Computed values

We ran DFT-r2SCAN on orthorhombic gadolinium indium oxide (Gd3InO6) in Cmc21 and found that its Gd a-axis RMS displacement at 298 K is 0.067 Å, its r.m.s. amplitude of vibration of gadolinium parallel to the b axis at 298 K is 0.069 Å, its √⟨u_c²⟩ of Gd at 298 K is 0.065 Å, its In a-axis RMS displacement at 298 K is 0.092 Å, its r.m.s. amplitude of vibration of indium parallel to the b axis at 298 K is 0.083 Å and its √⟨u_c²⟩ of In at 298 K is 0.062 Å. We ran DFT-r2SCAN on tetragonal ordered Mg0.5Hg0.25Cd0.25S in I-42m and found that its √⟨u_c²⟩ of S at 298 K is 0.113 Å and its rms thermal displacement of S atoms normal to the c axis at 298 K is 0.113 Å. We ran DFT-r2SCAN on tetragonal scandium titanium nitride (Sc4TiN4) in I4/m and found that its √⟨u_c²⟩ of Sc at 298 K is 0.057 Å, its rms thermal displacement of Sc atoms normal to the c axis at 298 K is 0.056 Å, its √⟨u_c²⟩ of Ti at 298 K is 0.064 Å, its rms thermal displacement of Ti atoms normal to the c axis at 298 K is 0.060 Å, its √⟨u_c²⟩ of N at 298 K is 0.065 Å and its rms thermal displacement of N atoms normal to the c axis at 298 K is 0.064 Å. We ran DFT-r2SCAN on BiPO4 in P21/m and found that its Bi a-axis RMS displacement at 298 K is 0.085 Å, its r.m.s. amplitude of vibration of bismuth parallel to the b axis at 298 K is 0.085 Å, its √⟨u_c²⟩ of Bi at 298 K is 0.086 Å, its P a-axis RMS displacement at 298 K is 0.080 Å, its r.m.s. amplitude of vibration of phosphorus parallel to the b axis at 298 K is 0.075 Å and its √⟨u_c²⟩ of P at 298 K is 0.075 Å. We ran DFT-r2SCAN on Sr3CoN3 in P63/m and found that its √⟨u_c²⟩ of Sr at 298 K is 0.083 Å, its rms thermal displacement of Sr atoms normal to the c axis at 298 K is 0.091 Å, its √⟨u_c²⟩ of Co at 298 K is 0.080 Å, its rms thermal displacement of Co atoms normal to the c axis at 298 K is 0.080 Å, its √⟨u_c²⟩ of N at 298 K is 0.094 Å and its rms thermal displacement of N atoms normal to the c axis at 298 K is 0.092 Å. We ran DFT-r2SCAN on Rb2USi4O12 in P-1 and found that its Si a-axis RMS displacement at 298 K is 0.087 Å, its r.m.s. amplitude of vibration of silicon parallel to the b axis at 298 K is 0.114 Å, its √⟨u_c²⟩ of Si at 298 K is 0.085 Å, its O a-axis RMS displacement at 298 K is 0.124 Å, its r.m.s. amplitude of vibration of oxygen parallel to the b axis at 298 K is 0.141 Å and its √⟨u_c²⟩ of O at 298 K is 0.126 Å. We ran r2SCAN+U on monoclinic Y3VO5(OH)3 in P21/m and found that its O a-axis RMS displacement at 298 K is 0.081 Å, its r.m.s. amplitude of vibration of oxygen parallel to the b axis at 298 K is 0.094 Å, its √⟨u_c²⟩ of O at 298 K is 0.084 Å, its H a-axis RMS displacement at 298 K is 0.142 Å, its r.m.s. amplitude of vibration of hydrogen parallel to the b axis at 298 K is 0.175 Å and its √⟨u_c²⟩ of H at 298 K is 0.172 Å. When α-calcium zinc phosphate is calculated with DFT-r2SCAN, the Ca a-axis RMS displacement at 298 K is 0.098 Å, the r.m.s. amplitude of vibration of calcium parallel to the b axis at 298 K is 0.093 Å, the √⟨u_c²⟩ of Ca at 298 K is 0.084 Å, the Zn a-axis RMS displacement at 298 K is 0.095 Å, the r.m.s. amplitude of vibration of zinc parallel to the b axis at 298 K is 0.093 Å and the √⟨u_c²⟩ of Zn at 298 K is 0.097 Å. We ran DFT-r2SCAN on monoclinic magnesium platinum oxide (Mg2Pt3O8) in C2/m and found that its O a-axis RMS displacement at 298 K is 0.083 Å, its r.m.s. amplitude of vibration of oxygen parallel to the b axis at 298 K is 0.072 Å and its √⟨u_c²⟩ of O at 298 K is 0.077 Å. We ran r2SCAN+U on rhombohedral bismuth magnesium iron oxide (BiMg2FeO6) in R3 and found that its √⟨u_c²⟩ of Bi at 298 K is 0.057 Å, its rms thermal displacement of Bi atoms normal to the c axis at 298 K is 0.055 Å, its √⟨u_c²⟩ of Mg at 298 K is 0.075 Å, its rms thermal displacement of Mg atoms normal to the c axis at 298 K is 0.070 Å, its √⟨u_c²⟩ of Fe at 298 K is 0.066 Å and its rms thermal displacement of Fe atoms normal to the c axis at 298 K is 0.063 Å. When orthorhombic calcium palladium fluoride (Ca2PdF6) in Cmce is calculated with DFT-r2SCAN, the Ca a-axis RMS displacement at 298 K is 0.085 Å, the r.m.s. amplitude of vibration of calcium parallel to the b axis at 298 K is 0.083 Å, the √⟨u_c²⟩ of Ca at 298 K is 0.083 Å, the Pd a-axis RMS displacement at 298 K is 0.069 Å, the r.m.s. amplitude of vibration of palladium parallel to the b axis at 298 K is 0.082 Å and the √⟨u_c²⟩ of Pd at 298 K is 0.082 Å. When rhombohedral thallium indium disulfide in R-3m is calculated with DFT-r2SCAN, the √⟨u_c²⟩ of Tl at 298 K is 0.194 Å, the rms thermal displacement of Tl atoms normal to the c axis at 298 K is 0.150 Å, the √⟨u_c²⟩ of In at 298 K is 0.116 Å, the rms thermal displacement of In atoms normal to the c axis at 298 K is 0.093 Å, the √⟨u_c²⟩ of S at 298 K is 0.108 Å and the rms thermal displacement of S atoms normal to the c axis at 298 K is 0.100 Å. We ran r2SCAN+U on monoclinic sodium iron fluoride (Na2FeF5) in C2/c and found that its F a-axis RMS displacement at 298 K is 0.141 Å, its r.m.s. amplitude of vibration of fluorine parallel to the b axis at 298 K is 0.132 Å and its √⟨u_c²⟩ of F at 298 K is 0.142 Å. When BiCrSnO6 in P42nm is calculated with r2SCAN+U, the √⟨u_c²⟩ of Bi at 298 K is 0.048 Å, the rms thermal displacement of Bi atoms normal to the c axis at 298 K is 0.057 Å, the √⟨u_c²⟩ of Cr at 298 K is 0.051 Å, the rms thermal displacement of Cr atoms normal to the c axis at 298 K is 0.058 Å, the √⟨u_c²⟩ of Sn at 298 K is 0.049 Å and the rms thermal displacement of Sn atoms normal to the c axis at 298 K is 0.058 Å. We ran DFT-r2SCAN on NiCrTiS4 in Imma and found that its Ti a-axis RMS displacement at 298 K is 0.110 Å, its r.m.s. amplitude of vibration of titanium parallel to the b axis at 298 K is 0.088 Å, its √⟨u_c²⟩ of Ti at 298 K is 0.100 Å, its S a-axis RMS displacement at 298 K is 0.080 Å, its r.m.s. amplitude of vibration of sulfur parallel to the b axis at 298 K is 0.078 Å and its √⟨u_c²⟩ of S at 298 K is 0.084 Å. We ran DFT-r2SCAN on orthorhombic cobalt hydrogencyanamide in Pnnm and found that its Co a-axis RMS displacement at 298 K is 0.111 Å, its r.m.s. amplitude of vibration of cobalt parallel to the b axis at 298 K is 0.089 Å, its √⟨u_c²⟩ of Co at 298 K is 0.117 Å, its C a-axis RMS displacement at 298 K is 0.113 Å, its r.m.s. amplitude of vibration of carbon parallel to the b axis at 298 K is 0.097 Å and its √⟨u_c²⟩ of C at 298 K is 0.117 Å. We ran DFT-r2SCAN on monoclinic hafnium tin oxide (Hf3SnO8) in P2 and found that its Hf a-axis RMS displacement at 298 K is 0.058 Å, its r.m.s. amplitude of vibration of hafnium parallel to the b axis at 298 K is 0.061 Å, its √⟨u_c²⟩ of Hf at 298 K is 0.058 Å, its Sn a-axis RMS displacement at 298 K is 0.056 Å, its r.m.s. amplitude of vibration of tin parallel to the b axis at 298 K is 0.058 Å and its √⟨u_c²⟩ of Sn at 298 K is 0.055 Å. We ran r2SCAN+U on BaMn2V2O8 in I41/acd and found that its √⟨u_c²⟩ of Ba at 298 K is 0.118 Å, its rms thermal displacement of Ba atoms normal to the c axis at 298 K is 0.093 Å, its √⟨u_c²⟩ of Mn at 298 K is 0.078 Å, its rms thermal displacement of Mn atoms normal to the c axis at 298 K is 0.085 Å, its √⟨u_c²⟩ of V at 298 K is 0.078 Å and its rms thermal displacement of V atoms normal to the c axis at 298 K is 0.075 Å. When orthorhombic zirconium palladium germanide (ZrPdGe) in Pnma is calculated with DFT-r2SCAN, the Ge a-axis RMS displacement at 298 K is 0.069 Å, the r.m.s. amplitude of vibration of germanium parallel to the b axis at 298 K is 0.065 Å and the √⟨u_c²⟩ of Ge at 298 K is 0.069 Å. We ran DFT-r2SCAN on α-BaZn2As2 in Pnma and found that its As a-axis RMS displacement at 298 K is 0.095 Å, its r.m.s. amplitude of vibration of arsenic parallel to the b axis at 298 K is 0.088 Å and its √⟨u_c²⟩ of As at 298 K is 0.086 Å. When gypsum (CaSO4·2H2O) is calculated with r2SCAN+rVV10, the S a-axis RMS displacement at 298 K is 0.080 Å, the r.m.s. amplitude of vibration of sulfur parallel to the b axis at 298 K is 0.097 Å, the √⟨u_c²⟩ of S at 298 K is 0.091 Å, the O a-axis RMS displacement at 298 K is 0.137 Å, the r.m.s. amplitude of vibration of oxygen parallel to the b axis at 298 K is 0.128 Å and the √⟨u_c²⟩ of O at 298 K is 0.126 Å. We ran r2SCAN+U on monoclinic vanadium molybdenum oxide (VMoO2) in Pc and found that its O a-axis RMS displacement at 298 K is 0.069 Å, its r.m.s. amplitude of vibration of oxygen parallel to the b axis at 298 K is 0.074 Å and its √⟨u_c²⟩ of O at 298 K is 0.074 Å. We ran r2SCAN+U on rhombohedral lanthanum copper iron oxide (La2CuFeO6) in R-3 and found that its √⟨u_c²⟩ of O at 298 K is 0.101 Å and its rms thermal displacement of O atoms normal to the c axis at 298 K is 0.088 Å. When trigonal manganese chromium oxide (MnCr2O8) in P-3 is calculated with r2SCAN+U+rVV10, the √⟨u_c²⟩ of Mn at 298 K is 0.095 Å, the rms thermal displacement of Mn atoms normal to the c axis at 298 K is 0.069 Å, the √⟨u_c²⟩ of Cr at 298 K is 0.088 Å, the rms thermal displacement of Cr atoms normal to the c axis at 298 K is 0.076 Å, the √⟨u_c²⟩ of O at 298 K is 0.118 Å and the rms thermal displacement of O atoms normal to the c axis at 298 K is 0.105 Å.